* AgIn2 [Fm-3m]: r²SCAN elastic constant (C11) 72.1 GPa, elastic constant (C12) 46.5 GPa, elastic constant (C44) 21.2 GPa
* monoclinic La$_6$Pt$_2$In [C2/m]: r²SCAN electrons per atom (filled shells, In 5s) 1.2, band centre from the Fermi level (filled shells, In 5s) -5.25 eV, electrons per atom (filled shells, In 5p) 2.2, band centre from the Fermi level (filled shells, In 5p) -1.22 eV
* monoclinic sodium trihydrogen selenite (NaH$_3$Se$_2$O$_6$) [P2$_1$/c], r2SCAN-optimized structure: evGW0 theoretical band gap 7.69 eV [expt.: optical gap = 4.9 eV (single crystal, 298 K, approximate value, optical absorption edge)]
* Y2Pt8Sb [Amm2]: r²SCAN field gradient Vzz (Y) -5.99 ×10²¹ V/m², field gradient's asymmetry (Y) 0.15, field gradient Vzz (Sb) -13.7 ×10²¹ V/m², field gradient's asymmetry (Sb) 0.60, quadrupole coupling size (Sb) 180 MHz, highest NQR line (Sb) 50.9 MHz
* trigonal Rb$_2$GdYS$_4$ [P$\bar{3}$m1]: r²SCAN+rVV10 field gradient Vzz (Rb) -7.14 ×10²¹ V/m², field gradient's asymmetry (Rb) 0.00, quadrupole coupling size (Rb) 23.0 MHz, highest NQR line (Rb) 11.5 MHz, field gradient Vzz (Gd) 4.39 ×10²¹ V/m², field gradient's asymmetry (Gd) 0.01
* Sr2MgBi2 [Cmc21]: r²SCAN mean electron mass 0.09 electron masses
* orthorhombic DyAsSe [Pnma]: r²SCAN rms displacement at 298 K (Se, a) 0.082 Å, rms displacement at 298 K (Se, b) 0.072 Å, rms displacement at 298 K (Se, c) 0.072 Å
* tetragonal Cu$_2$GeAs$_2$ [I$\bar{4}$2d]: r²SCAN energy of formation 0.09 eV per atom